At the r²SCAN level, a complex of C-site B and Si-site vanadium in 4H-SiC (P6$_3$mc) shows a relative energy of the most stable configuration found at 3.15 Å separation (q = 0, closest pair set to zero) of 0.29 eV, a relative energy of the most stable configuration found at 3.61 Å separation (q = 0, closest pair set to zero) of 0.51 eV and a relative energy of the most stable configuration found at 4.4 Å separation (q = 0, closest pair set to zero) of 0.52 eV.